Compound, Symmetry, System, Method, Result
GdGaxSc1−xO3 (x = 0.375), Pnma, chemically disordered alloy, r2SCAN, average magnitude of the local Gd spin moment (atomic spheres) 6.85 μB
Ta2V0.75Co0.25O6, P42/mnm, chemically disordered alloy, r2SCAN+U, average magnitude of the local V spin moment (atomic spheres) 2.14 μB; average magnitude of the local Co spin moment (atomic spheres) 2.63 μB
BaCoxMg1−xF4 (x = 0.25), Cmc21, chemically disordered alloy, r2SCAN+U, average magnitude of the local Co spin moment (atomic spheres) 2.62 μB
YGdO3, Ia-3, chemically disordered alloy, r2SCAN, average magnitude of the local Gd spin moment (atomic spheres) 6.85 μB
GdTixGa1−xO3 (x = 0.875), Pnma, chemically disordered alloy, r2SCAN+U, average magnitude of the local Gd spin moment (atomic spheres) 6.83 μB; average magnitude of the local Ti spin moment (atomic spheres) 0.66 μB
Ni0.375Mg0.625WO4, P2/c, random alloy, r2SCAN+U, average magnitude of the local Ni spin moment (atomic spheres) 1.71 μB
SrMoxFe1−xO3 (x = 0.25), P4/mmm, chemically disordered alloy, r2SCAN+U, average magnitude of the local Fe spin moment (atomic spheres) 3.69 μB
CaV0.125Zr0.875O3, Pnma, random alloy, r2SCAN+U, average magnitude of the local V spin moment (atomic spheres) 0.81 μB